Task: estimate the rigid-ion Morse (force field) result for strontium calcium zirconium oxide (SrCaZr2O6) (P4/mmm, No. 123).
Answer: conventional cell volume 142.0 Å³ and number of atoms in the cell 10

Q: What does MACE-MPA-0 (machine-learned potential) give for Pb3MgS2Se2 (R-3m, No. 166)?
A: The unit-cell volume (hexagonal axes, 24 atoms) is 628.0 Å³.

Task: estimate the r2SCAN+rVV10 result for C12H20BPSi (P21, No. 4).
Answer: unit cell volume (70 atoms) 625.8 Å³

Task: estimate the DFT (LDA) result for molybdenum monophosphide (MoP) (P-6m2, No. 187).
Answer: cell volume 27.96 Å³ and number of atoms in the cell 2

Task: estimate the rSCAN result for cesium thallium bismuth chloride (Cs2TlBiCl6) (Fm-3m, No. 225).
Answer: unit-cell volume 1487 Å³ and number of atoms in the cell 40

Q: What does DFT-r2SCAN give for titanium zinc oxide (Ti3Zn2O) (P4132, No. 213)?
A: The volume of the unit cell (Z = 4) is 315.6 Å³.

Q: What does DFT-r2SCAN give for the Sr-Sn compound Sr53Sn27 (F-43m, No. 216)?
A: The volume of the conventional unit cell is 13850 Å³ and the number of atoms in the cell is 320.

Task: estimate the DFT-PBEsol result for the Fe-Ga compound FeGa13 (C2/m, No. 12).
Answer: cell volume (Z = 2) 475.2 Å³ and volume per atom 16.97 Å³

Task: estimate the GFN1-xTB (tight binding) result for SiGe (P3m1, No. 156).
Answer: unit cell volume 138.6 Å³ and number of formula units Z 3

Task: estimate the DFT-HSE06 result for the Ta-Mo compound Ta5Mo (P-3m1, No. 164).
Answer: volume of the unit cell 105.7 Å³ and number of formula units Z 1

Task: estimate the r2SCAN+U result for copper manganese titanium oxide (Cu2MnTiO6) (P-3m1, No. 164).
Answer: volume of the conventional unit cell (10 atoms) 124.1 Å³

Q: What does DFT-PBEsol give for InAlO3 (R32)?
A: The unit cell volume (hexagonal axes) is 317.7 Å³ and the number of formula units Z is 6.

Q: What does DFT-r2SCAN give for copper nickel sulfide (CuNi2S3) (Fdd2, No. 43)?
A: The unit cell volume is 1593 Å³ and the number of atoms in the cell is 96.

Task: estimate the DFT-PBE result for Sn4Ge3Si3 (R3m, No. 160).
Answer: cell volume V (hexagonal axes) 833.9 Å³ and number of formula units Z 3

Q: What does DFT-r2SCAN give for Pd5GaSb (P4/mmm)?
A: The volume of the conventional unit cell is 115.6 Å³ and the number of formula units Z is 1.

Task: estimate the DFT-HSE06 result for ZnSiO3 (R-3c).
Answer: cell volume V (hexagonal axes, Z = 6) 249.6 Å³ and volume per atom 8.320 Å³